Computed values

At the DFT-r2SCAN level, SrRh2Al3 [Cmcm] shows a net magnetic moment of 0.00 μB per atom. At the optB88-vdW level, MnFePtPd [Imm2] (on the lattice of MnFePtNi) shows a net magnetic moment of 0.00 μB per atom.